Computed values

## CdZn4S3Te2 in R3m, +0.75% biaxial strain in the (11-20) plane
HSE06 hybrid DFT results
(11-20) out-of-plane strain: -0.601 %

## 33R-SiC, biaxially strained by +0.5% in the (11-20) plane
DFT (PBEsol) results
(11-20) out-of-plane strain: -0.169 %